Computed values

GaSr3N3 (space group P63/m), Ga monovacancy (V_Ga)
functional: r²SCAN with HSE06 band edges
remark: further charges may be stable
number of unpaired electrons per defect of charge +3: 0.00
number of unpaired electrons per defect of charge +2: 1

tetragonal MoZnSr2O6, N-for-O substitution (N_O), Wyckoff 4e, x = 0, y = 0, z = 0.26
functional: r²SCAN with HSE06 band edges
number of unpaired electrons per defect of charge +3: 0.00
number of unpaired electrons per defect of charge +2: 1
number of unpaired electrons per defect of charge +1: 0.00
number of unpaired electrons per defect of charge -1: 0.00

PdCaP2O7 (space group Imma), Co-for-Pd substitution (Co_Pd)
functional: r²SCAN with HSE06 band edges
remark: further charges may be stable
number of unpaired electrons per defect of charge 0: 3

W2InCuO8 (space group C2/c), W on the In site (W_In)
functional: r²SCAN with HSE06 band edges
remark: further charges may be stable
number of unpaired electrons per defect of charge +3: 0.00
number of unpaired electrons per defect of charge +2: 1
number of unpaired electrons per defect of charge +1: 2
number of unpaired electrons per defect of charge 0: 3

GaCa6N5 (space group P63/mcm), N self-interstitial (N_i)
functional: r²SCAN with HSE06 band edges
remark: further charges may be stable
number of unpaired electrons per defect of charge +3: 0.00
number of unpaired electrons per defect of charge +2: 1
number of unpaired electrons per defect of charge +1: 2
number of unpaired electrons per defect of charge 0: 1

IrPTe (space group Pbca), P monovacancy (V_P)
functional: r²SCAN with HSE06 band edges
remark: further charges may be stable
number of unpaired electrons per defect of charge +1: 0.00
number of unpaired electrons per defect of charge 0: 1

Zn2SiO4-III (space group Pnma), Al-for-Si substitution (Al_Si)
functional: r²SCAN with HSE06 band edges
remark: further charges may be stable
number of unpaired electrons per defect of charge 0: 1
number of unpaired electrons per defect of charge -1: 0.00

MoSeS (space group P-3m1), Se on the Mo site (Se_Mo)
functional: r²SCAN+rVV10 with HSE06 band edges
remark: further charges may be stable
number of unpaired electrons per defect of charge 0: 0.00
number of unpaired electrons per defect of charge -1: 1
number of unpaired electrons per defect of charge -2: 0.00

Ga2Na2GeO6 (space group C2/m), O monovacancy (V_O), on the 8j site with fractional coordinates 0.22, 0.16, 0.69
functional: r²SCAN with HSE06 band edges
remark: further charges may be stable
number of unpaired electrons per defect of charge +2: 0.00
number of unpaired electrons per defect of charge +1: 1
number of unpaired electrons per defect of charge 0: 0.00

Au3ScO6 (space group P-1), Cr on Sc's site
functional: r²SCAN with HSE06 band edges
number of unpaired electrons per defect of charge +1: 2
number of unpaired electrons per defect of charge 0: 3

C10H8Dy2N4O14S (space group C2/c), H vacancy, site 8f at 0.22 0.41 0.74
functional: r²SCAN+rVV10 with HSE06 band edges
remark: further charges may be stable
number of unpaired electrons per defect of charge 0: 1
number of unpaired electrons per defect of charge -1: 0.00

Sn2Ca5As6 (space group Pbam), Ca on the Sn site (Ca_Sn)
functional: r²SCAN+rVV10 with HSE06 band edges
remark: further charges may be stable
number of unpaired electrons per defect of charge 0: 0.00
number of unpaired electrons per defect of charge -1: 1
number of unpaired electrons per defect of charge -2: 0.00

TiZrPb2O6 (space group R3m), Ta interstitial (Ta_i)
functional: r²SCAN with HSE06 band edges
number of unpaired electrons per defect of charge +5: 0.00
number of unpaired electrons per defect of charge +4: 1
number of unpaired electrons per defect of charge +3: 0.00

B2CS (space group I-42d), interstitial C
functional: r²SCAN with HSE06 band edges
remark: further charges may be stable
number of unpaired electrons per defect of charge +2: 0.00
number of unpaired electrons per defect of charge +1: 1
number of unpaired electrons per defect of charge 0: 2

PdCa4N2 (space group Cmcm), N monovacancy (V_N)
functional: r²SCAN with HSE06 band edges
remark: further charges may be stable
number of unpaired electrons per defect of charge +2: 1
number of unpaired electrons per defect of charge +1: 0.00

ScAgP2Se6 (space group P-31c), Sc monovacancy (V_Sc)
functional: r²SCAN+rVV10 with HSE06 band edges
remark: further charges may be stable
number of unpaired electrons per defect of charge 0: 3
number of unpaired electrons per defect of charge -1: 2
number of unpaired electrons per defect of charge -2: 1
number of unpaired electrons per defect of charge -3: 0.00